Computed values

| compound | space group | case | theory | result |
|---|---|---|---|---|
| KCa2La2Fe2TiSbO12 | P-1 | - | DFT (r2SCAN) | volume per atom 13.7 Å^3/atom |
| Al₂Fe₃Mn | No. 65 | - | DFT (PBEsol) | majority-spin plasma energy 2.9 eV; majority-spin DOS at EF 0.32 per eV per atom; λ (majority spin) 0.25; λtr (majority spin) 0.27; Drude plasma energy ħω_p in the minority-spin channel 2.3 eV; minority-spin DOS at EF 0.56 per eV per atom |
| LiPa₃S₈Sc₃ | No. 166 | - | DFT (r2SCAN) | 3d-projected electron count per Sc site in the occupied bands 1.8; 6d-projected electron count per Pa site in the occupied bands 2.7; 5f-projected electron count per Pa site in the occupied bands 1.8; protactinium 5f band centre (filled states only, Fermi level at zero) -1.33 eV; 3p-projected electron count per S site in the occupied bands 4.5; sulfur 3p band centre (filled states only, Fermi level at zero) -4.73 eV |
| InCrAsO6 | P42nm | - | r2SCAN+U | computed band-gap energy 0.40 eV |
| HfIrRhZn | No. 216 | - | DFT (r2SCAN) | Drude plasma frequency 2.72 eV; rms Fermi velocity ⟨v_F²⟩^(1/2) 6.55 ×10⁵ m/s; figure of merit ρ0λ 47.4 ×10⁻¹⁶ Ω m² |
| CrB-type manganese monoboride | - | at a temperature of 300 K | DFT (r2SCAN) | heat-carrier mean free path (median) 150 nm; median vg (heat carriers) 4.7 km s⁻¹; median heat-carrier lifetime 29 ps |
| Na2BaSrB2O6 | Cm | +2% biaxial strain in the (100) plane, other dimensions held | hybrid DFT (HSE06) | nearest-neighbor distance averaged over all atoms 1.763 angstrom; shortest bond length from Ba to its first coordination sphere 2.730 angstrom; maximum first-shell Ba–neighbour separation r_max 3.491 angstrom |
| Cu₃Ga₂O₁₈Se₆ | No. 14 | - | DFT (r2SCAN) | b-axis hole mass mh,b 20 m_0 |